Computed values

Calculations on the C_O defect in a-Sc2O3 (site average) with HSE06 (remark: this method missed its lab check; a learned potential made the glass) yield a vertical trap level above the valence band edge for q = +1 → +2 of 1.70 eV, an E_c − E_vert(+1→+2) of 3.78 eV, a vertical trap level above the valence band edge for q = +1 → 0 of 4.47 eV, an E_c − E_vert(+1→0) of 1.02 eV, a vertical trap level above the valence band edge for q = 0 → +1 of 1.96 eV and an E_c − E_vert(0→+1) of 3.53 eV.

Calculations on a vacancy of W next to a vacancy of W in 2H-WSe2 (P63/mmc) with HSE06 (remark: v_W–v_W(-3) may not be converged) yield a magnetic moment (q = -3) of 1 Bohr magnetons.

With r²SCAN, we obtain for MnCeSi2 (Cmcm) a Fermi-level DOS projected onto Ce 5d orbitals (per eV per Ce atom) of 0.36, a Fermi-level DOS projected onto Ce 4f orbitals (per eV per Ce atom) of 1.21, a Fermi-level DOS projected onto Mn 3d orbitals (per eV per Mn atom) of 0.66 and a Fermi-level DOS projected onto Si 3p orbitals (per eV per Si atom) of 0.17.

Calculations on TiZrTe3 (R-3) with r²SCAN yield a density ρ of 6.13 g/cm3, a cohesive energy per atom of 4.38 eV atom⁻¹ and a D(E_F) of 0.318 per eV per atom.

With HSE06, we obtain for ScYSb2 (Pmmn) a bandgap calculated with spin–orbit coupling (SOC) of 0.00 eV.

Calculations on Sn2SiS4 (Cm) with r2SCAN+rVV10 yield a distance to the convex hull of 106 meV per atom, a cohesive energy per atom of 3.96 eV atom⁻¹, a density ρ of 3.83 g/cm3 and an E_form (SOC) of -0.512 eV atom⁻¹. Experiment gives Sn2SiS4 (monoclinic, P21/c) a density of 3.869 g/cm³ (X-ray density).

Calculations on Cu2Pd7La3 (R-3m) with r²SCAN yield a 3d-projected electron count per Cu site in the occupied bands of 9.7 and an E_F-referenced center of mass of the occupied Cu 3d partial DOS of -2.78 eV.

With PBEsol, we obtain for Fe3Pt2Co3 (R-3m) a net magnetization of 1.80 μB per atom.

With HSE06, we obtain for the V_As defect in Sn2Zn2As3P (C2) (Wyckoff position 2a (0, 0.77, 0)) (remark: further charges may be stable) an E(+1/0) - E_VBM of 0.51 eV, an E_CBM - E(+1/0) of 0.46 eV, an E(0/−1) - E_VBM of 0.74 eV and an E_CBM - E(0/−1) of 0.23 eV.

Calculations on La8As3Te4S (R-3m) with r2SCAN+rVV10 yield a Fermi-level DOS projected onto La 5d orbitals (per eV per La atom) of 0.61, a Fermi-level DOS projected onto La 4f orbitals (per eV per La atom) of 0.10, a Fermi-level DOS projected onto As 4s orbitals (per eV per As atom) of 0.002, a Fermi-level DOS projected onto As 4p orbitals (per eV per As atom) of 0.058, a Fermi-level DOS projected onto Te 5s orbitals (per eV per Te atom) of 0.002 and a Fermi-level DOS projected onto Te 5p orbitals (per eV per Te atom) of 0.067.

With r2SCAN+rVV10, we obtain for a Ta (111) (Im-3m)/HfO2 (111) (Fm-3m) stack a shortest film–substrate distance of 1.98 angstrom and a dipole potential step across the interface of -0.19 eV.

With r²SCAN, we obtain for In7Ir4Ca3 (C2/m) an unscreened free-carrier plasma energy ħω_p of 3.65 eV, a minimum principal-axis bare plasma energy ħω_p,min of 2.85 eV, a lowest bulk plasmon energy of 12.35 eV, a localised surface plasmon Q factor (−ε_1/ε_2) for 633 nm light of 0.35, an α_s (opaque sample) of 37 % and a luminous transmittance T_lum for a 10 nm thin film of 26 %.